Calculated properties

Crystal & Space group & Functional & Result \\
\hline
alpha-SrMnO3 & P63/mmc & r²SCAN+U+rVV10 & cell volume 230.6 Å³; number of atoms in the cell 20; volume per atom 11.53 Å³ \\
Ta2O5 & Pbam & PBE & cell volume (14 atoms) 243.8 Å³ \\
Bi2SbTe3 & P-3m1 & PET-OMat-S+D3(BJ) (machine-learned potential) & cell volume (12 atoms) 396.2 Å³ \\
CsRb2RhF6 & R-3 & LDA & cell volume (hexagonal axes) 553.6 Å³; number of formula units Z 3 \\
Fe2Co4AlIn & P4/nmm & PBEsol & cell volume (16 atoms) 190.9 Å³ \\
CdZnSe2 & P-4m2 & PBEsol+D3(BJ) & cell volume 97.11 Å³; number of formula units Z 1; volume per atom 24.28 Å³ \\
Cs2SrSn4 & I4/mcm & PBE & cell volume (Z = 4) 1212 Å³ \\
LaIn3O6 & P21/c & r2SCAN & cell volume (80 atoms) 1102 Å³ \\
Zn2GaMg & Pmma & MACE-MPA-0 (machine-learned potential) & cell volume (Z = 2) 137.8 Å³ \\
MnFe2GaN4 & I-42m & r2SCAN & cell volume 178.7 Å³; number of formula units Z 2 \\
Ti3Co3GeSi2 & P-62m & optB86b-vdW & cell volume (9 atoms) 117.8 Å³; volume per atom 13.09 Å³ \\
BaMg3Al & P21/m & r2SCAN & cell volume 287.8 Å³; number of atoms in the cell 10 \\
NaMn5O8 & Cm & r2SCAN & cell volume 309.4 Å³; number of formula units Z 2 \\
Cd2Al2O5 & Cc & r2SCAN & cell volume (36 atoms) 400.3 Å³ \\
ScGaBN3 & Cm & MACE-MPA-0 (machine-learned potential) & cell volume (Z = 2) 123.3 Å³ \\
TaNb3Se8 & P3m1 & PBE+D3(BJ) & cell volume 248.5 Å³; number of formula units Z 1 \\